DFT results

At the PBEsol level, CuInSiO4 in I212121 shows a volume of the unit cell of 342.0 Å³ and a number of formula units Z of 4.